Crystal	Space group	Case	Method	Remark	Result	measured
bixbyite diindium trioxide	Ia-3, cubic	diffusion of interstitial Sb, +5 charge state	HSE	In r2SCAN a form with the displaced host atom further from the guest, or the host further rearranged, lies up to 1.4 eV below the lowest compact form	migration barrier (in all three dimensions) 1.61 eV	-
YF3	Pnma	Li migration by the interstitial mechanism, orthorhombic, charge +1	HSE	-	migration barrier (along [0 1 0]) 1.08 eV	-
bcc wolfram	Im-3m, cubic	vacancy-mediated In diffusion on the W sublattice	r²SCAN	-	migration barrier (in all three dimensions) 2.23 eV; top of the highest hop in which the guest moves 0.52 eV; activation energy of diffusion 5.12 eV; vacancy formation energy 3.67 eV; solute-vacancy binding energy (positive if they attract) 0.78 eV	-
zinc-blende boron monoarsenide	-	diffusion of interstitial Ge, neutral	RPA+ on r2SCAN's orbitals	r2SCAN's own value at that k-point differs by 0.40 eV from that with the cell's usual sampling, so the defect's levels disperse or its state differs; this method missed its lab check	migration barrier (in all three dimensions) 1.93 eV	-
polar orthorhombic hafnium(IV) oxide	-	vacancy-mediated La diffusion on the Hf sublattice, -5 charge state	RPA+ on HSE06's orbitals	The r2SCAN search in 96 sites also met a path whose top is at only about 2.7 eV; this method missed its lab check	migration barrier (within the (0 1 0) plane) 3.31 eV	-
TiO2	-	Zn migration by the interstitial mechanism, anatase, charge +2	RPA+ on r2SCAN's orbitals	this method missed its lab check	migration barrier (in all three dimensions) 0.68 eV	-
zinc-blende indium monophosphide	-	vacancy-mediated Se diffusion on the P sublattice, neutral	r²SCAN	this method missed its lab check	migration barrier (in all three dimensions) 2.21 eV	-
Al2O3	C2/m	Pd migration by the interstitial mechanism, θ-phase, charge +2	r²SCAN	-	migration barrier (along [0 1 0]) 1.05 eV; upper bound on the migration barrier (within the (2 0 -1) plane) 2.37 eV; upper bound on the migration barrier (in all three dimensions) 2.56 eV	-
bixbyite yttrium sesquioxide	Ia-3, cubic	diffusion of interstitial Zr, +2 charge state	r²SCAN	If the spin changes on the way, to 2 unpaired electrons, the barrier in r2SCAN could be as low as 2.01 eV; If the spin changes on the way, to 2 unpaired electrons, the barrier in HSE06 could be as low as 1.94 eV	migration barrier (in all three dimensions) 2.14 eV	-
Si2N2O	Cmc21	Ar migration by the interstitial mechanism, orthorhombic, charge 0	HSE	-	migration barrier (along [0 0 1]) 0.78 eV	-
C15 HfFe<sub>2</sub>	Fd-3m, cubic	migration of the Fe vacancy, path: the easiest	r2SCAN on a learned potential's paths	-	migration barrier 1.32 eV	-
Ti3SiC2	P63/mmc	Ti migration by the interstitial mechanism, path: the easiest	r2SCAN on a learned potential's paths	-	migration barrier 1.56 eV	-
Mg<sub>3</sub>Ti<sub>9</sub>O<sub>20</sub>	P1, triclinic	migration of the Mg vacancy, ion charge: 2, path: the easiest	r2SCAN+U on a learned potential's paths	-	migration barrier 1.30 eV	-
Au	Fm-3m	Pd migration by the vacancy mechanism, fcc, on Au's site, paired with a vacancy of Au	r²SCAN	-	migration barrier (in all three dimensions) 0.96 eV; top of the highest hop in which the guest moves 0.96 eV; activation energy of diffusion 1.43 eV; vacancy formation energy 0.46 eV; solute-vacancy binding energy (positive if they attract) -0.01 eV	Au (Fm-3m): activation energy of diffusion 2.02 eV (for Pd, at 0.73-0.95 of melting point)
Si	Fd-3m	Co migration by the interstitial mechanism, diamond-cubic, charge 0, unpaired electrons: 1	r²SCAN	-	migration barrier (in all three dimensions) 0.25 eV	-
zinc-blende gallium monoarsenide	F-43m, cubic	diffusion of interstitial Mo, +2 charge state, unpaired electrons: 2	r²SCAN	If the spin changes on the way, to 4 unpaired electrons, the barrier in r2SCAN could be as low as 1.17 eV; If the spin changes on the way, to 4 unpaired electrons, the barrier in HSE06 could be as low as 1.20 eV	migration barrier (in all three dimensions) 1.45 eV	-
bulk 2H-tungsten(IV) selenide	P6<sub>3</sub>/mmc, hexagonal	diffusion of interstitial P, neutral, unpaired electrons: 1	r²SCAN	-	migration barrier (within the (0 0 1) plane) 2.02 eV; upper bound on the migration barrier (in all three dimensions) 2.70 eV	-
zinc-blende ZnTe	-	diffusion of interstitial Si, neutral	r²SCAN	this method missed its lab check	migration barrier (in all three dimensions) 0.70 eV	-
rock-salt magnesium monoxide	-	diffusion of interstitial F, +1 charge state	CCSD(T) embedded in RPA+	At the highest saddle the closed shell isn't the lowest electronic state; A doubles amplitude reaches 0.26, so one determinant may be a poor start; this method missed its lab check	migration barrier (in all three dimensions) 2.78 eV	-
rutile germanium(IV) oxide	P4<sub>2</sub>/mnm, tetragonal	vacancy-mediated F diffusion on the O sublattice, +3 charge state	HSE	The guest and the vacancy have formal charges of one sign, so they may repel, and be kept together only by the definition	migration barrier (along [0 0 1]) 1.71 eV; top of the highest hop in which the guest moves 1.63 eV	-
hexagonal lanthanum sesquioxide	-	diffusion of interstitial C, +4 charge state	r²SCAN	The lowest form's or the saddle's largest moves, in the smaller cell and then in HSE06, add up to over 0.8 Å, so HSE06's value is less sure; this method missed its lab check	migration barrier (within the (0 0 1) plane) 1.44 eV	-
strontium pyroantimonate	Imma, orthorhombic	diffusion of interstitial Sr, ion charge: 2, path: the easiest	HSE06 on a learned potential's paths	-	migration barrier 0.20 eV	-
GaSb	F-43m	Br migration by the interstitial mechanism, zinc-blende, charge -1	r²SCAN	In r2SCAN, at the highest saddle, a mostly filled level lies 0.26 eV above the host's conduction edge, so with that method's gap the defect may not hold this charge there	migration barrier (in all three dimensions) 0.86 eV	-
HfZrO4	Pc	Ar migration by the interstitial mechanism, ordered ferroelectric, charge 0	r²SCAN	r2SCAN's barrier changed by -0.35 eV from the smaller supercell to the larger, so it may not be converged in the cell's size	migration barrier (along [0 0 1]) 1.50 eV; upper bound on the migration barrier (within the (0 1 0) plane) 2.23 eV; upper bound on the migration barrier (in all three dimensions) 2.81 eV	-
β-trisilicon tetranitride	-	diffusion of interstitial Al, +3 charge state	RPA+ on HSE06's orbitals	this method missed its lab check	migration barrier (along [0 0 1]) 0.27 eV	-
tetradymite (Bi<sub>2</sub>Te<sub>2</sub>S)	-	diffusion of interstitial Bi, ion charge: 3, path: the easiest	r2SCAN+rVV10 on a learned potential's paths	-	migration barrier 1.20 eV	-
CaF2	Fm-3m	Ag migration by the interstitial mechanism, fluorite-type, charge 0, unpaired electrons: 1	r²SCAN	-	migration barrier (in all three dimensions) 0.96 eV	-
AlN	-	Si migration by the interstitial mechanism, wurtzite, charge +4	RPA+ on r2SCAN's orbitals	r2SCAN's barrier changed by +0.40 eV from the smaller supercell to the larger, so it may not be converged in the cell's size; this method missed its lab check	migration barrier (within the (0 0 1) plane) 3.04 eV	-
scheelite calcium wolframate	-	migration of the Ca vacancy, ion charge: 2, path: the easiest	r2SCAN on a learned potential's paths	-	migration barrier 2.00 eV	-
WS2	P63/mmc	Co migration by the interstitial mechanism, bulk 2H, charge 0, unpaired electrons: 1	HSE	-	migration barrier (within the (0 0 1) plane) 0.91 eV	-
zinc-blende gallium monophosphide	F-43m, cubic	vacancy-mediated Se diffusion on the P sublattice, -2 charge state	HSE	-	migration barrier (in all three dimensions) 3.06 eV; top of the highest hop in which the guest moves 2.67 eV	-
α-germanium(II) selenide	-	migration of the Ge vacancy, ion charge: 2, path: the easiest	HSE06 on a learned potential's paths	-	migration barrier 0.90 eV	-